{"compound": "KBaBiO4", "space_group": "#107", "method": "r²SCAN shifted to the HSE06 gap", "theoretical onset above band gap [eV]": 0.44, "onset of direct absorption at 10 per μm [eV]": 3.15, "direct absorption at 589 nm [per μm]": 0.00, "efficiency of an ideal solar cell 0.5 μm thick by direct absorption [%]": 5.0}
{"compound": "ilmenite-type MgSiO3", "method": "r2SCAN", "elastic constant (C15) [GPa]": 27.9}
{"compound": "BaRuGa3", "space_group": "Pm-3m", "method": "r2SCAN", "density [g/cm³]": 6.58, "energy above competing phases [meV/atom]": -52, "cohesive energy [eV/atom]": 3.90, "states at Fermi level [per eV per atom]": 0.56}
{"compound": "ZrNbSe4", "space_group": "C2/m", "method": "r²SCAN+rVV10", "plasma frequency [eV]": 3.24, "rms Fermi velocity [×10⁵ m/s]": 4.88, "resistivity times mean free path [×10⁻¹⁶ Ω m²]": 23.5, "lowest plasma frequency [eV]": 1.21, "highest plasma frequency [eV]": 4.11, "resistivity times mean free path along best axis [×10⁻¹⁶ Ω m²]": 15.2}
{"compound": "Zr2Co", "space_group": "#140", "method": "r2SCAN", "magnon bandwidth [meV]": 216, "fastest magnon speed [km/s]": 71}
{"compound": "BaSr2Sc4O9", "space_group": "#166", "method": "PBEsol", "mean electron effective mass [m_e]": 0.61}
{"compound": "SrYB2O6", "space_group": "#148", "method": "HSE06", "lowest optical phonon at the zone centre (negative if imaginary) [cm⁻¹]": 90.27}
{"compound": "CuUF6", "space_group": "P-1", "method": "r²SCAN+U shifted to the HSE06 gap", "theoretical onset above band gap [eV]": 0.01, "onset of direct absorption at 10 per μm [eV]": 2.08, "efficiency of an ideal solar cell 0.5 μm thick by direct absorption [%]": 19.7}
{"compound": "Ni5In3Sn2", "space_group": "#63", "method": "r2SCAN", "states at the Fermi level per eV per atom of its element (Ni 3d)": 0.49, "states at the Fermi level per eV per atom of its element (In 5s)": 0.041, "states at the Fermi level per eV per atom of its element (In 5p)": 0.21, "states at the Fermi level per eV per atom of its element (Sn 5s)": 0.039, "states at the Fermi level per eV per atom of its element (Sn 5p)": 0.24}
{"compound": "PbY6O12", "space_group": "P-1", "method": "HSE06", "theoretical least direct gap [eV]": 1.78, "theoretical band gap with spin-orbit coupling [eV]": 1.69}
{"compound": "Ca2Pt12Si7", "space_group": "#147", "system": "(3-2-11) face", "method": "r2SCAN", "work function [eV]": 4.6}
{"compound": "RbCuScSe3", "space_group": "#63", "method": "r²SCAN+rVV10", "field gradient Vzz (Rb) [×10²¹ V/m²]": 3.48, "field gradient's asymmetry (Rb)": 0.66, "quadrupole coupling size (Rb) [MHz]": 11.2, "highest NQR line (Rb) [MHz]": 6.01, "field gradient Vzz (Cu) [×10²¹ V/m²]": -2.98, "field gradient's asymmetry (Cu)": 0.57}
{"compound": "Li2InGaSe4", "space_group": "#82", "system": "P = 3 GPa", "method": "HSE06", "theoretical band gap [eV]": 3.0}
{"compound": "Sr2YMnO5", "space_group": "#63", "method": "r²SCAN+U", "formation energy [eV/atom]": -2.9}
{"compound": "ordered Si0.5Sn0.25Ge0.25", "space_group": "#12", "method": "BLYP", "remark": "doubtful: a label or description may not fit the structure that was computed", "volume [Å³/atom]": 30}
{"compound": "TiRhPd2", "space_group": "#123", "method": "r2SCAN", "elastic constant (C11) [GPa]": 308, "elastic constant (C12) [GPa]": 174, "elastic constant (C13) [GPa]": 166, "elastic constant (C33) [GPa]": 310, "elastic constant (C44) [GPa]": 123, "elastic constant (C66) [GPa]": 126}
{"compound": "K2NiF4-type Rb2MgF4", "space_group": "I4/mmm", "method": "r2SCAN", "rms displacement along one axis at 0 K (Rb) [Å]": 0.047, "rms displacement along one axis at 0 K (Mg) [Å]": 0.051, "rms displacement along one axis at 0 K (F) [Å]": 0.065}
{"compound": "La4Zn4SiGe3", "space_group": "#44", "method": "PET-OMAD-S (machine-learned potential)", "transverse speed of sound in a polycrystal [km/s]": 2.659, "elastic Debye temperature [K]": 312.3}
{"compound": "Heusler Ru2MnGe", "measured": "a = 5.985 Å (L21, 298 K)", "method": "rev-vdW-DF2", "lattice constant a [Å]": 5.969}
{"compound": "KCu2HfBr8", "space_group": "#2", "method": "r²SCAN+U+rVV10", "mean spins with what they induce (Cu) [μB]": 0.50}
{"compound": "EuGe2-type SrGe2", "system": "(0001) face, terminated by a half layer of Sr over Ge", "method": "r2SCAN", "tensile surface stress averaged over directions [N/m]": 0.7}
{"compound": "Cu2ZnGeSe2S2", "space_group": "Pmn21", "system": "Mg on Cu's site, in the growth that favours it most", "method": "r²SCAN with HSE06 band edges", "remark": "further charges may be stable", "formation energy with Fermi level in mid gap [eV]": 0.79}
{"compound": "SrAs2", "space_group": "#62", "method": "HSE06", "theoretical band gap [eV]": 0.0}
{"compound": "Cu2GeSeS2", "space_group": "Imm2", "method": "HSE06", "theoretical least direct gap [eV]": 0.69, "theoretical band gap with spin-orbit coupling [eV]": 0.69, "theoretical least direct gap with spin-orbit coupling [eV]": 0.69}